Calculated properties

r2SCAN gives the YKO$_{2}$ (10-14) surface (R-3m) (outermost layer O, subsurface KY) an E − E$_{VBM}$ of occupied surface states of 0.26 eV and an isotropic surface stress f (tensile positive) of 1.1 N/m.
r2SCAN predicts that the Au$_{2}$MgF$_{8}$ (001) surface (P2$_{1}$/c) (outermost layer F, subsurface F and Au) has an E − E$_{VBM}$ of occupied surface states of 0.44 eV and an isotropic surface stress f (tensile positive) of -0.4 N/m.
r2SCAN predicts that the RuGaO$_{4}$ (001) surface (P2$_{1}$/c) (outermost layer 2 O, subsurface GaRu) has an E − E$_{VBM}$ of occupied surface states of 0.15 eV and an isotropic surface stress f (tensile positive) of 1.4 N/m.
r2SCAN+U predicts that the (110) surface of MnCrO4 (Cmcm) (ending in O over Cr and 2 O) has an E − E$_{VBM}$ of occupied surface states of 0.42 eV and an isotropic surface stress f (tensile positive) of 0.3 N/m.
r2SCAN+U gives the blödite-type Na$_{2}$Ni(SO$_{4}$)$_{2}$·4H$_{2}$O (001) surface (outermost layer O, subsurface H) an E − E$_{VBM}$ of occupied surface states of 0.22 eV and an isotropic surface stress f (tensile positive) of 0.2 N/m.
r2SCAN predicts that the double perovskite barium zinc tungstate (111) surface (outermost layer half a layer of Zn, subsurface BaO$_{3}$) has an E − E$_{VBM}$ of occupied surface states of 0.17 eV and an isotropic surface stress f (tensile positive) of -0.7 N/m.
r2SCAN predicts that the Sr$_{2}$SiO$_{3}$Cl$_{2}$ (101) surface (I4/m) (outermost layer half a layer of Cl, subsurface Sr, OCl, Sr, Cl, O, half a layer of Cl and SrSi) has an E − E$_{VBM}$ of occupied surface states of 0.78 eV, a surface LUMO depth below the bulk conduction band minimum of 0.15 eV and an isotropic surface stress f (tensile positive) of 0.6 N/m.
r2SCAN+U gives the (100) surface of BiNiO(AsO4) (P-1) (ending in BiO over O) an E − E$_{VBM}$ of occupied surface states of 0.19 eV and an isotropic surface stress f (tensile positive) of 0.3 N/m.
r2SCAN predicts that the (101) surface of Ca3MgSi2O8 (P21/c) (ending in Ca over Ca2O2) has an E − E$_{VBM}$ of occupied surface states of 0.82 eV, a surface LUMO depth below the bulk conduction band minimum of 1.74 eV and an isotropic surface stress f (tensile positive) of 0.5 N/m.
r2SCAN predicts that the hafnium disulphide (100) surface (Fd-3m) (outermost layer HfS$_{2}$, subsurface HfS$_{2}$) has an E − E$_{VBM}$ of occupied surface states of 0.15 eV and an isotropic surface stress f (tensile positive) of 0.2 N/m.
r2SCAN+U predicts that the CrBaF$_{5}$ (001) surface (P2$_{1}$2$_{1}$2$_{1}$) (outermost layer 2 F, subsurface BaF) has an E − E$_{VBM}$ of occupied surface states of 0.22 eV and an isotropic surface stress f (tensile positive) of 0.7 N/m.
r2SCAN gives the TaBiSrO$_{6}$ (10-12) surface (P-31c) (outermost layer 2 O, subsurface O) an E − E$_{VBM}$ of occupied surface states of 0.40 eV and an isotropic surface stress f (tensile positive) of 0.7 N/m.